DFT results

r2SCAN gives tetragonal In₂Pd₉Sn (space group P4/mmm, tetragonal) a mean Bader charge (Pd) of -0.29 e, a mean Bader charge (In) of 0.85 e and a mean Bader charge (Sn) of 0.89 e.
r2SCAN gives monoclinic BrNd₃S₈Si₂ (space group C2/c, monoclinic) a mean Bader charge (Nd) of 2.02 e, a mean Bader charge (Si) of 2.74 e, a mean Bader charge (S) of -1.35 e and a mean Bader charge (Br) of -0.70 e.
r²SCAN+rVV10 gives monoclinic Br₃GaIn (space group P2₁/c, monoclinic) a mean Bader charge (In) of 0.76 e, a mean Bader charge (Ga) of 0.97 e and a mean Bader charge (Br) of -0.58 e.
r2SCAN gives rhombohedral LaPt₂Rh (space group R3̄m, rhombohedral) a mean Bader charge (La) of 1.59 e, a mean Bader charge (Rh) of -0.27 e and a mean Bader charge (Pt) of -0.66 e.
r2SCAN gives La2Cu3SnGe4 (space group P-4m2) a mean Bader charge (La) of 1.53 e, a mean Bader charge (Cu) of -0.23 e, a mean Bader charge (Sn) of 0.06 e and a mean Bader charge (Ge) of -0.61 e.
r2SCAN gives Co12Pt17 (space group I-43m) a mean Bader charge (Co) of 0.51 e and a mean Bader charge (Pt) of -0.36 e.
r2SCAN predicts that YPtGe (space group Imm2) has a mean Bader charge (Y) of 1.78 e, a mean Bader charge (Pt) of -1.50 e and a mean Bader charge (Ge) of -0.28 e.
r2SCAN predicts that rhombohedral AgAlBa₂Mg₆ (space group R3̄m, rhombohedral) has a mean Bader charge (Ba) of 1.11 e, a mean Bader charge (Mg) of 0.96 e, a mean Bader charge (Ag) of -4.05 e and a mean Bader charge (Al) of -3.93 e.
r2SCAN gives Ba2AcNbO6 (space group R-3) a mean Bader charge (Ba) of 1.57 e, a mean Bader charge (Ac) of 2.22 e, a mean Bader charge (Nb) of 2.87 e and a mean Bader charge (O) of -1.37 e.
r2SCAN predicts that monoclinic Ce₂N₆NbRe (space group P2₁/c, monoclinic) has a mean Bader charge (Ce) of 2.08 e, a mean Bader charge (Nb) of 2.38 e, a mean Bader charge (Re) of 2.27 e and a mean Bader charge (N) of -1.47 e.
r²SCAN+rVV10 gives K3YU2S6 (space group C2/m) a mean Bader charge (K) of 0.80 e, a mean Bader charge (Y) of 2.00 e, a mean Bader charge (U) of 1.93 e and a mean Bader charge (S) of -1.38 e.
r2SCAN gives Sc12Co6Pt (space group Im-3) a mean Bader charge (Sc) of 1.27 e, a mean Bader charge (Co) of -1.83 e and a mean Bader charge (Pt) of -3.09 e.